r²SCAN predicts that monoclinic MgGa2Al6 (space group C2/m) has an energy above hull of 79 meV/atom, a cohesive energy of 3.19 eV/atom, a states at Fermi level of 0.35 per eV per atom, an unenhanced Sommerfeld coefficient of 7.47 mJ/(mol K²) and a density of 3.60 g/cm³.

r²SCAN gives hexagonal Sr2Mg6Zn3 (space group P-62m) an energy above hull of 77 meV/atom, a cohesive energy of 1.73 eV/atom, a states at Fermi level of 0.66 per eV per atom, an unenhanced Sommerfeld coefficient of 17.2 mJ/(mol K²) and a density of 3.04 g/cm³.

r²SCAN gives cubic SrMgPt4 (space group F-43m) an energy above hull of 86 meV/atom, a cohesive energy of 5.12 eV/atom, a states at Fermi level of 1.11 per eV per atom, an unenhanced Sommerfeld coefficient of 15.66 mJ/(mol K²), a density of 13.29 g/cm³ and a formation energy with spin-orbit coupling of -0.728 eV/atom.

r²SCAN gives orthorhombic Mg6Pt5 (space group Cmmm) an energy above hull of 39 meV/atom, a cohesive energy of 4.35 eV/atom, a states at Fermi level of 0.30 per eV per atom, an unenhanced Sommerfeld coefficient of 7.8 mJ/(mol K²), a density of 10.13 g/cm³ and a formation energy with spin-orbit coupling of -0.792 eV/atom.

r²SCAN predicts that monoclinic La6RuPt3 (space group P21/c) has an energy above hull of 37 meV/atom, a cohesive energy of 5.54 eV/atom, a states at Fermi level of 0.61 per eV per atom, an unenhanced Sommerfeld coefficient of 14.4 mJ/(mol K²), a density of 8.49 g/cm³ and a formation energy with spin-orbit coupling of -0.823 eV/atom.

r2SCAN+rVV10 gives Y6PTe3S2 (space group C2/m) an energy above hull of 19 meV/atom, a cohesive energy of 5.52 eV/atom, a states at Fermi level of 0.30 per eV per atom, an unenhanced Sommerfeld coefficient of 8.4 mJ/(mol K²), a density of 5.58 g/cm³ and a formation energy with spin-orbit coupling of -1.910 eV/atom.

r²SCAN predicts that monoclinic AgInGa4 (space group C2/m) has an energy above hull of 100 meV/atom, a cohesive energy of 2.69 eV/atom, a states at Fermi level of 0.36 per eV per atom, an unenhanced Sommerfeld coefficient of 5.10 mJ/(mol K²) and a density of 7.11 g/cm³.

r²SCAN predicts that YPd4Ge12 (space group Im-3) has an energy above hull of 149 meV/atom, a cohesive energy of 4.14 eV/atom, a states at Fermi level of 0.53 per eV per atom, an unenhanced Sommerfeld coefficient of 21.2 mJ/(mol K²) and a density of 7.18 g/cm³.

r²SCAN predicts that monoclinic Y2PdGe (space group P21/m) has an energy above hull of 8 meV/atom, a cohesive energy of 5.03 eV/atom, a states at Fermi level of 0.17 per eV per atom, an unenhanced Sommerfeld coefficient of 1.56 mJ/(mol K²) and a density of 6.44 g/cm³.

r²SCAN gives orthorhombic NdRhSi2 (space group Cmcm) an energy above hull of 6 meV/atom, a states at Fermi level of 0.44 per eV per atom, an unenhanced Sommerfeld coefficient of 4.16 mJ/(mol K²) and a density of 6.77 g/cm³.

r2SCAN+rVV10 predicts that rhombohedral K3Pu3SnS8 (space group R-3m) has an energy above hull of 28 meV/atom, a cohesive energy of 4.46 eV/atom, a states at Fermi level of 0.44 per eV per atom, an unenhanced Sommerfeld coefficient of 15.8 mJ/(mol K²), a density of 4.89 g/cm³ and a formation energy with spin-orbit coupling of -1.654 eV/atom.

r2SCAN+rVV10 predicts that monoclinic Ba3Au4Sb4 (space group C2/m) has an energy above hull of 43 meV/atom, a cohesive energy of 3.85 eV/atom, a states at Fermi level of 0.18 per eV per atom, an unenhanced Sommerfeld coefficient of 4.7 mJ/(mol K²), a density of 8.81 g/cm³ and a formation energy with spin-orbit coupling of -0.841 eV/atom.